GaAl2As3 (C2221) by PBEsol+D3(BJ) → volume per atom 22.2 Å3/atom
(110) Ti5Mn4Co surface (P4/mmm), 6.2 Å thick by PBEsol (remark: doubtful) → work function φ 4.58 eV
KZnPdCl6 (C2) by r2SCAN+rVV10 → density of states effective mass for electrons 14 m_e, N_C (300 K) 1.2e+21 cm^-3, spacing of the two lowest conduction bands in the spin channel of the CBM 0.05 eV, hole mass 8.2 m_e, valence band DOS mass 6.4 m_e, VB effective density of states at 300 K 4.1e+20 cm^-3
ZrRuIrIn (F-43m) by r²SCAN → Zr-4d N(E_F) per eV per Zr atom 0.029, Ru-4d N(E_F) per eV per Ru atom 0.14, Ir-5d N(E_F) per eV per Ir atom 0.096, In-5s N(E_F) per eV per In atom 0.00, In-5p N(E_F) per eV per In atom 0.014
Cu5S4 (I-42m) by r²SCAN → interband imaginary permittivity ε″ at 0.5 eV 44, interband imaginary permittivity ε″ at 0.75 eV 12, interband imaginary permittivity ε″ at 1 eV 4.8, interband imaginary permittivity ε″ at 1.25 eV 2.7, interband imaginary permittivity ε″ at 1.5 eV 1.5, interband imaginary permittivity ε″ at 2 eV 0.68
C6H12CaCoO12 (C2/c) by HSE06 → max abs(m) in Co atomic spheres 2.65 μB
In4IBrCl2 (P2/m) by r2SCAN+rVV10 → average In Bader charge 0.71 e, average I Bader charge -0.59 e, average Br Bader charge -0.70 e, average Cl Bader charge -0.78 e
CdZnSnO4 (Pmma), uniaxially strained by -3% along [001], zero transverse strain by MACE-MPA-0 (machine-learned potential) → strain-induced change in total energy 6.912 meV/atom, σ_uniaxial (tensile > 0) -5.676 GPa
Ba4Mn3PuO12 (C2/m) by r2SCAN+U shifted to the HSE06 gap → n(589 nm) nearly ⊥ bc 2.25, n (E ∥ b, λ = 589 nm) 2.46, n(589 nm) at 6° from c 2.52
HfNi4Rh (F-43m) by r²SCAN → L* value 82, CIELAB a* -2, CIELAB b* (+ yellow, − blue) 3, CIELAB chroma C* 3
Y2AgSn (Amm2) by r²SCAN → spectral reflectance R(λ) at 450 nm 39 %, spectral reflectance R(λ) at 550 nm 49 %, spectral reflectance R(λ) at 633 nm 51 %, spectral reflectance R(λ) at 650 nm 51 %
(001) β-K2SO4-type Rb2CoCl4 surface, Rb-terminated, with 2 Cl, pattern: 2 of 2 that end so beneath, from the bulk band edges by r2SCAN+U+rVV10 → surface ionization potential (IP) 6.15 eV
CdGa4As4Se (R3m), Sm_Cd defect by HSE06 (remark: 4f levels left out) → trap level E_t − E_v (+1/0) 1.11 eV, trap depth E_c − E_t (+1/0) 0.00 eV
CsH2N (Cm), -1% biaxial strain in the (100) plane by DD-PBE0 → calculated smallest direct gap 4.991 eV
Ba2Zn3Ga5 (Ibam) by r²SCAN → formation enthalpy -0.42 eV atom⁻¹
La2SiO4Se (Pbcm) by r²SCAN → ω_LO,max 966 cm^-1
orthopyroxene LiScGe2O6 by r²SCAN → formation enthalpy -2.44 eV atom⁻¹
P-3m1 Mg3Sb2(0001) on Pnma InSbS3(001) by r2SCAN+rVV10 → W_sep 0.51 J/m2, shortest film–substrate distance 2.55 angstrom, interface dipole potential -0.47 eV
1T-PtS2, [11-20], [0001] shear strain component = +4.5% by optB88-vdW (remark: doubtful) → reciprocal of the direction-averaged inverse hole effective mass 0.461 m_e
Na16In4SnTe12 (I23) by HSE06 → calculated smallest direct band-gap energy E_g,dir 1.87 eV, crystallographic density D_x 4.01 g/cm^3, E_compound − E_competing phases 44 meV/atom
C20H16Br2CuN8S2 (P-1) by r2SCAN+rVV10 → CBM effective mass 9.50 m_e
KFe3(HAsO4)2(AsO4)2 (C2/c) by r2SCAN+U → largest sphere-integrated spin magnetic moment 4.01 μB, energy of the most stable non-altermagnetic spin configuration with respect to the most stable altermagnetic one -7.1 meV per magnetic atom
BaIrAl3 (Imma) by r²SCAN → ⟨ε_2^inter⟩ (800–2500 nm) 18
C16H16CuN2O10 (P-1) by r2SCAN+rVV10 → formation enthalpy -0.31 eV atom⁻¹
ScFeAl (Imma), double counting: fixed, bands: r2scan, kelvin: 600 by r2SCAN+DMFT at 600 K with a fixed double counting, paramagnetic → PM-state E_gap (DMFT) 0.0 eV, largest screened local moment along one axis from paramagnetic DMFT 0.90 μB, largest DMFT instantaneous on-site magnetic moment (z component) 1.92 μB
Ag3CdCl8 (C2/m) by r2SCAN+rVV10 → formation enthalpy -0.77 eV atom⁻¹
Bi2ZnB2O7 (Pba2) by optB88-vdW → bulk modulus K 102 GPa
RbLaNb2O7 (Imma), holes by r2SCAN+SOC (remark: The holes are so heavy that they may hop rather than move in bands, which the calculation assumes) → Seebeck coefficient at 300 K and a carrier concentration of 1e+18 cm⁻³ 730 μV/K, Seebeck coefficient at 300 K and a carrier concentration of 1e+19 cm⁻³ 532 μV/K, Seebeck coefficient at 300 K and a carrier concentration of 1e+20 cm⁻³ 334 μV/K, Seebeck coefficient at 300 K and a carrier concentration of 1e+21 cm⁻³ 147 μV/K
CaCu4Sb12 (Im-3) by PET-OMat-S (machine-learned potential) → modulus of rigidity (Hill average) 14.63 GPa, polycrystalline Young's modulus (Hill) 40.56 GPa, C11 89.60 GPa, C12 43.93 GPa, C44 10.78 GPa, Poisson's ratio ν_H in the Hill approximation 0.386
Cs2GeF6 (Fm-3m), p-type carriers by r2SCAN+SOC (remark: The holes are so heavy that they may hop rather than move in bands, which the calculation assumes) → highest power factor normalised by the relaxation time at 300 K 1.4 ×10¹⁰ W/(m K² s), highest power factor normalised by the relaxation time at 600 K 0.91 ×10¹⁰ W/(m K² s), highest power factor normalised by the relaxation time at 900 K 0.90 ×10¹⁰ W/(m K² s)
NaTlCd2O4 (I4/mmm) by HSE06 → calculated smallest direct band-gap energy E_g,dir 2.05 eV, calculated E_g^SOC 0.90 eV, calculated minimum direct band gap with spin-orbit coupling 2.03 eV
Na4Mn3PaSe8 (R-3m) by r²SCAN → local magnetic moment on Mn 4.29 μB, local magnetic moment on Pa 0.19 μB